We ran r²SCAN on cubic MoTa2Ti (space group F-43m) and found that its magnetic moment is 0.00 μB/formula unit.
We ran r²SCAN+D3(BJ) on rhombohedral TaTe8V3 (space group R-3m) and found that its net magnetic moment is 4.58 μB per formula unit.
We ran r²SCAN on La2O7Ti2 pyrochlore and found that its magnetic moment per formula unit is 0.00 μB.
When 3R-CNb2S2 is calculated with r²SCAN+D4, the total spin moment is 0.00 μB per formula unit.
We ran r²SCAN on hexagonal BBe5Co3 (space group P-62m) and found that its total spin moment per formula unit is 2.24 μB.
When monoclinic O3W (space group P21/c) is calculated with r²SCAN, the total magnetic moment is 0.00 μB/formula unit.
We ran r²SCAN on cubic Al3O12Sm3V2 (space group Ia-3d) (remark: 4f moments left out; the magnetic order is undecided) and found that its net moment per formula unit is 4.0 μB.
We ran r²SCAN+rVV10 on In4Sb2S9 (space group P21/m) and found that its magnetic moment per formula unit is 0.00 μB.
We ran PBE on tetragonal C2Fe3Ga2Mn3 (space group P-4m2) (remark: doubtful; another spin order may be lower) and found that its net magnetic moment per formula unit is 8.56 μB.
We ran r²SCAN on tetragonal BaFeMoP2 (space group I-4m2) and found that its total spin moment is 2.43 μB per formula unit.
When Sc3Mg12Ag (space group P4/mmm) is calculated with r²SCAN, the total spin moment is 0.00 μB per formula unit.
When rhombohedral Cl6LiTi2 (space group R3) is calculated with r²SCAN+U+rVV10 (remark: the magnetic order is undecided), the total magnetic moment is 0.00 μB/formula unit.